According to r2SCAN+rVV10 with HSE06 band edges, a S dopant on a P site in K4BeP2 [R-3m, No. 166] (in the growth that favours it most) (remark: further charges may be stable) has a formation energy for E_F in the middle of the band gap of 0.48 eV.